Task: estimate the r²SCAN result for Ba4PuN5 (I4, no. 79).
Answer: effective electron mass in the c direction 5.3 mₑ

Task: estimate the r²SCAN result for Cs3BiSb2O6 (P-3m1).
Answer: m_e* in the ab plane 0.37 mₑ and effective electron mass in the c direction 0.58 mₑ